DFT results

We ran r2SCAN+rVV10 on triclinic C7H3Br2NO (P-1, No. 2) and found that its average Bader charge of C is 0.24 e, its average Bader charge of H is 0.30 e, its average Bader charge of O is -1.20 e, its average Bader charge of N is -1.31 e and its average Bader charge of Br is -0.04 e.

We ran r2SCAN+U on triclinic AgCo2F6 (P-1, No. 2) and found that its average Bader charge of Ag is 1.22 e, its average Bader charge of Co is 1.60 e and its average Bader charge of F is -0.74 e.

When NiScTeO6 (P42nm) is calculated with r2SCAN+U, the average Bader charge of Ni is 1.54 e, the average Bader charge of Sc is 2.15 e, the average Bader charge of Te is 3.45 e and the average Bader charge of O is -1.19 e.

We ran r2SCAN+U+rVV10 on FeI3Cl4 (Imm2) and found that its average Bader charge of Fe is 1.60 e, its average Bader charge of I is 0.25 e and its average Bader charge of Cl is -0.58 e.

We ran r2SCAN on tetragonal Ca2LaSc (P4mm, No. 99) and found that its average Bader charge of Ca is 0.85 e and its average Bader charge of La is -0.42 e.

When Sc4P2Se (R-3m) is calculated with r2SCAN, the average Bader charge of Sc is 1.35 e, the average Bader charge of P is -1.99 e and the average Bader charge of Se is -1.40 e.

We ran r2SCAN on orthorhombic Hf3AgN (Cmcm, No. 63) and found that its average Bader charge of Hf is 1.30 e, its average Bader charge of Ag is -1.84 e and its average Bader charge of N is -2.05 e.

We ran r2SCAN+rVV10 on FeNb2VSe10 (Pm) and found that its average Bader charge of Fe is 0.97 e, its average Bader charge of Nb is 1.65 e, its average Bader charge of V is 1.39 e and its average Bader charge of Se is -0.57 e.

When trigonal Ag3P2S8 (P-3m1, No. 164) is calculated with r2SCAN+rVV10, the average Bader charge of Ag is 0.60 e, the average Bader charge of P is 1.72 e and the average Bader charge of S is -0.66 e.

We ran r2SCAN+rVV10 on La4IrPTe2 (P2/m) and found that its average Bader charge of La is 1.58 e, its average Bader charge of Ir is -1.95 e, its average Bader charge of P is -1.79 e and its average Bader charge of Te is -1.28 e.

When monoclinic La3Rh2Au4 (C2/m, No. 12) is calculated with r2SCAN, the average Bader charge of La is 1.54 e, the average Bader charge of Rh is -0.64 e and the average Bader charge of Au is -0.83 e.

When ScZr2ZnN (P4/mmm) is calculated with r2SCAN, the average Bader charge of Sc is 1.44 e, the average Bader charge of Zr is 1.21 e, the average Bader charge of Zn is -1.76 e and the average Bader charge of N is -2.12 e.